1. Ba1 F7 Fe1 Mn1(010) surface in P21/c, F termination above F and Mn: r2SCAN+U surface energy σ 0.64 J/m2
2. α-Pt2Si, -2.4% biaxial strain in the (100) plane: DFT (r2SCAN) wavenumber of the lowest-lying optical phonon at the Brillouin zone centre (negative if imaginary) 153.3 cm⁻¹
3. As1 Fe1 Pd1 in P21/m: DFT (r2SCAN) ρ × λ (worst axis) 38.6 ×10⁻¹⁶ Ω m²
4. non-crystalline Se46As24Ge19Sb11: r2SCAN with HSE06's shift (remark: a learned potential made the glass; this method failed a lab check: Tauc gap, between like materials) calculated E_Tauc 1.197 eV
5. interface between Ir (001) and LaScO3 (001): r2SCAN+rVV10 (remark: this method failed a lab check: a work of adhesion's change between two substrates) interfacial cleavage energy 2.23 J/m2, min(W_sep, 2γ_metal) 2.23 J/m2, Young–Dupré contact angle 112 deg
6. Sc3AuGa5 in P-62m, (0001) surface, ending in Sc3Au over 5 Ga: DFT (r2SCAN) work function 4.01 eV
7. Am1 F2 O2 in R-3m: r2SCAN+rVV10 shifted to the HSE06 gap energy at which direct absorption first reaches 1 per micrometre 5.37 eV, calculated offset of the absorption onset above the band gap 1.01 eV, energy at which direct absorption first reaches 10 per micrometre 5.72 eV, absorption coefficient at 589 nm from direct transitions 0.00 per μm, ideal PCE at 0.5 μm absorber thickness (direct transitions only) 0.0 %
8. VO(AsO4) in Pnma: DFT (r2SCAN) calculated bandgap energy 2.26 eV
9. B1 LaS: hybrid DFT (HSE06) elastic stiffness constant C33 206 GPa, elastic stiffness constant C44 23.8 GPa, elastic stiffness constant C66 23.8 GPa
10. Be1 Mg1 O4 Zn2 in I-42m: DFT (r2SCAN) ion-clamped dielectric constant 3.50, ionic contribution to the dielectric constant 4.24, refractive index 1.87, birefringence magnitude 0.004, reflectance in the transparent region below the gap 0.092, electronic polarisability 8.97 Å³ per formula unit
11. F4 Sn1 V1 in C2/c: r2SCAN+U electron effective mass along a direction 3° from [001] 0.80 mₑ, mn* at 3° to the bc-plane normal 1.0 mₑ, electron effective mass along the b axis 1.8 mₑ
12. Ag1 Be1 Br4 K1 in P21/m: r2SCAN+rVV10 electron effective mass along the b axis 0.36 mₑ, electron effective mass at 12° from the a axis 0.37 mₑ, electron effective mass along a direction 12° from the reciprocal axis c* 0.44 mₑ
13. Fe2 O5 Sr3 in Immm, at 2 GPa: DFT (r2SCAN) calculated bandgap energy 0.00 eV
14. Sr2MnSbO6 in I4/m: r2SCAN+U shifted to the HSE06 gap calculated offset of the absorption onset above the band gap 0.80 eV, energy at which direct absorption first reaches 10 per micrometre 2.91 eV, absorption coefficient at 589 nm from direct transitions 0.00 per μm, ideal PCE at 0.5 μm absorber thickness (direct transitions only) 4.5 %
15. Al4 Hg3 In1 Zn4 in I4mm: r2SCAN+D3(BJ) calculated bandgap energy 0.00 eV
16. non-crystalline Y2O3-Al2O3-HfO2 (molar ratio 63.7:13.3:23): r2SCAN+rVV10 (remark: a learned potential made the glass) electronic contribution to the dielectric constant 3.84, ε(0) 18.1
17. SnSiS3 in P21/c: r2SCAN+rVV10 K/G 1.42, longitudinal wave speed cL 3.44 km/s, shear-wave speed cs 2.07 km/s, average elastic wave velocity vm 2.29 km/s, ΘD 236 K, minimum lattice contribution to the thermal conductivity 0.51 W m⁻¹ K⁻¹
18. Na2YAcSe4 in P2/m: r2SCAN+rVV10 convex hull distance ΔE_hull 24 meV per atom, energy of cohesion 4.63 eV per atom, volumetric mass density 5.09 g/cm³, formation energy per atom including spin-orbit coupling -1.972 eV per atom
19. Ag1 Ba1 F1 Te1(100) surface in P4/nmm, Ag1 Ba1 F1 Te1 termination above Ag1 Ba1 F1 Te1: r2SCAN+rVV10 shift of the outer Ag atoms toward the vacuum, relative to the slab midplane -0.48 Å, shift of the outer Ba atoms toward the vacuum, relative to the slab midplane -0.15 Å, shift of the outer Te atoms toward the vacuum, relative to the slab midplane 0.20 Å, shift of the outer F atoms toward the vacuum, relative to the slab midplane -0.07 Å
20. O5 Y2 Zr1 in Pnma, holes: r2SCAN with spin–orbit coupling thermoelectric power at 300 K and a carrier density of 1e+18 cm⁻³ 545 μV/K, thermoelectric power at 300 K and a carrier density of 1e+19 cm⁻³ 350 μV/K, thermoelectric power at 300 K and a carrier density of 1e+20 cm⁻³ 182 μV/K, thermoelectric power at 300 K and a carrier density of 1e+21 cm⁻³ 87 μV/K
21. Ca2 Cu1 N2 in I4/mmm: DFT (r2SCAN) volume-normalized absorption cross section of a small nanosphere in water (400–700 nm) 7.5 μm²/μm³, volume-normalized absorption cross section of a small nanosphere in water (700–1350 nm) 11 μm²/μm³
22. Ba1 Mn1 Se3 in P63/mmc: r2SCAN+rVV10 main component Vzz of the EFG tensor at Ba 8.63 ×10²¹ V/m², barium electric field gradient (EFG) asymmetry parameter 0.03, absolute value of eQV_zz/h at the barium nucleus 49.3 MHz, highest nuclear quadrupole resonance frequency of barium 24.6 MHz, main component Vzz of the EFG tensor at Mn -0.84 ×10²¹ V/m²
23. Fe1 K2 O7 P2 in P-421m: r2SCAN+U shear modulus G 25.0 GPa, elastic modulus (E) 64.5 GPa, lateral contraction ratio ν 0.29, volumetric mass density 2.82 g/cm³, K 48.0 GPa, AU 0.38
24. Ni6 Y5 in Cmmm: DFT (r2SCAN) average Bader volume of Y 16.6 Å^3, average Bader volume of Ni 21.5 Å^3